Computed values

Mo3NbTa (R3m) / HSE06 / unit cell volume (hexagonal axes, 15 atoms) 244.5 Å³
TcGaSi (P4/nmm) / r²SCAN / unit cell volume (Z = 2) 80.88 Å³
Cd2MgS2Te (Cm) / r2SCAN-L / unit cell volume (12 atoms) 331.1 Å³
iridium monoboride (P6_3/mmc) / PET-OMat-S (machine-learned potential) / unit cell volume (Z = 2) 42.48 Å³
U2KN2Te2 (I4/mmm) / r²SCAN / unit cell volume (Z = 2) 331.2 Å³ / volume per atom 23.66 Å³
Cd2Hg3S3Se2 (Imm2) / HSE06 / unit cell volume 542.7 Å³ / number of atoms in the cell 20
Na6AsPS8 (Pm) / SG4 / unit cell volume 423.5 Å³ / number of atoms in the cell 16 / volume per atom 26.47 Å³
HfNiSn (P-62c) / PBE / unit cell volume (18 atoms) 320.2 Å³
InCdSbSe (R3m) / PBEsol / unit cell volume (hexagonal axes, Z = 3) 378.0 Å³
NiPtRu2Si4 (Pm) / PET-OMat-S (machine-learned potential) / unit cell volume (Z = 1) 109.8 Å³
GaIn3SbAs3 (Pm) / LDA / unit cell volume 221.2 Å³ / number of formula units Z 1 / volume per atom 27.65 Å³
BiP3S2Te4 (R3m) / LDA / unit cell volume (hexagonal axes, Z = 3) 708.2 Å³
Ti3S5Se (R3) / LDA / unit cell volume (hexagonal axes) 478.8 Å³ / number of formula units Z 3
WZn2CuAs4 (I-42m) / HISS / unit cell volume (16 atoms) 357.8 Å³
Be2Ge2P3As (C2) / r2SCAN+rVV10+SOC / unit cell volume (16 atoms) 286.1 Å³
Ca2NaN (P-3m1) / LDA / unit cell volume 98.96 Å³ / number of atoms in the cell 4
Ni5Fe (P4/mmm) / r²SCAN / unit cell volume (6 atoms) 64.38 Å³ / volume per atom 10.73 Å³
MoNb3Hf2C4 (P3m1) / PET-OMat-S (machine-learned potential) / unit cell volume 139.1 Å³ / number of atoms in the cell 10 / volume per atom 13.91 Å³
Hf3Cu4Si2 (P-62m) / r2SCAN-L / unit cell volume (Z = 1) 135.3 Å³ / volume per atom 15.03 Å³
NaSb (P2_1/c) / HSEsol / unit cell volume (Z = 8) 464.3 Å³
ScSO4Cl (Pnma) / r2SCAN+rVV10 / unit cell volume 435.7 Å³ / number of formula units Z 4 / volume per atom 15.56 Å³
Al2In6Ba (P4/mmm) / r²SCAN / unit cell volume (9 atoms) 240.0 Å³ / volume per atom 26.66 Å³
Nb7Hf2 (C2/m) / PBEsol / unit cell volume 329.1 Å³ / number of atoms in the cell 18
Sn2W2S5Se3 (Cm) / LDA / unit cell volume 513.9 Å³ / number of atoms in the cell 24